LuO(OH) (P2<sub>1</sub>/m, monoclinic); r²SCAN; EFG tensor eigenvalue V<sub>zz</sub> for Lu: -4.51 ×10²¹ V/m²; η of the EFG at Lu: 0.09; abs(C<sub>Q</sub>) for Lu: 381 MHz; highest-frequency Lu NQR line: 81.5 MHz; EFG tensor eigenvalue V<sub>zz</sub> for H: 4.48 ×10²¹ V/m²; η of the EFG at H: 0.00